Simulation summary

| Formula | Space group | Functional | Result |
|---|---|---|---|
| yttrium aluminum vanadium oxide Y2AlVO6 | P21/c, monoclinic | r2SCAN | cell volume 214.4 Å³; number of atoms in the cell 20 |
| Ti-W compound Ti2W5 | Fmmm, orthorhombic | PBEsol | volume of the unit cell (28 atoms) 439.0 Å³; volume per atom 15.68 Å³ |
| Fe-Co-Al compound FeCo4Al | C2/m, monoclinic | r2SCAN | volume of the unit cell (12 atoms) 137.0 Å³ |
| magnesium titanium gold silicide MgTiAu2Si2 | P-6m2, hexagonal | r2SCAN | conventional cell volume 100.4 Å³; number of formula units Z 1 |
| EuVO4 | I41/amd | RPBE | unit cell volume 358.6 Å³; number of atoms in the cell 24 |
| Sr-In-Sn compound SrInSn4 | Immm, orthorhombic | PBEsol | volume of the unit cell 339.1 Å³; number of atoms in the cell 12 |
| molybdenum zinc tin boride Mo4ZnSnB4 | I-42m, tetragonal | r2SCAN | volume of the unit cell 501.6 Å³; number of atoms in the cell 40 |
| magnesium tantalum oxide Mg2Ta2O7 | C2/m, monoclinic | MACE-MPA-0 (machine-learned potential) | cell volume (Z = 2) 309.3 Å³; volume per atom 14.06 Å³ |
| Y2ScAlO6 | R-3 | PBEsol | cell volume (hexagonal axes, Z = 3) 337.5 Å³ |
| Zn2LiNaK2Te4 | C222, orthorhombic | r2SCAN | unit-cell volume 602.2 Å³; number of formula units Z 2 |
| Ruddlesden-Popper TiSr2O4 | I4/mmm, tetragonal | rigid-ion Morse (force field) | conventional cell volume 193.8 Å³; number of atoms in the cell 14; volume per atom 13.84 Å³ |
| SrHOBr | P63mc, hexagonal | r2SCAN | volume of the unit cell (8 atoms) 161.2 Å³ |
| Sc3TeS | P21/m | r2SCAN | unit cell volume 212.2 Å³; number of formula units Z 2; volume per atom 21.22 Å³ |
| potassium copper sulfide KCuS | P63/mmc, hexagonal | r2SCAN | cell volume V (6 atoms) 128.9 Å³; volume per atom 21.49 Å³ |
| sodium magnesium lanthanum arsenide NaMg4LaAs4 | P2/m, monoclinic | BLYP+D3 | conventional cell volume 237.0 Å³; number of formula units Z 1 |
| Zn3Hg3Se5Te | P3m1, trigonal | PBEsol | cell volume V 317.7 Å³; number of formula units Z 1; volume per atom 26.47 Å³ |
| yttrium gallium selenide Y3GaSe2 | Immm, orthorhombic | r2SCAN | volume of the unit cell (12 atoms) 295.9 Å³; volume per atom 24.66 Å³ |
| Y-Pt-Pd-Ga compound Y2Pt3PdGa2 | P3m1, trigonal | PET-OMAD-S (machine-learned potential) | volume of the unit cell 146.0 Å³; number of formula units Z 1 |
| iron boride FeB2 | Pnma, orthorhombic | HSEsol | unit cell volume (Z = 4) 81.96 Å³ |
| cobalt nickel copper telluride Co3Ni2CuTe2 | P3m1, trigonal | r2SCAN | unit cell volume (8 atoms) 136.6 Å³ |
| Cs3PS4 | I-43m, cubic | PET-MAD-S 1.6+D3(BJ) (machine-learned potential) | volume of the conventional unit cell 561.3 Å³; number of formula units Z 2 |
| ZrTa3W8 | P3m1 | HISS | cell volume V (12 atoms) 209.6 Å³ |
| Sr3B2N4 | I4/mmm, tetragonal | r2SCAN | conventional cell volume 293.4 Å³; number of formula units Z 2; volume per atom 16.30 Å³ |
| CdPb2Zn2Se5 | R3m | HSE06 | unit cell volume (hexagonal axes) 902.2 Å³; number of formula units Z 3 |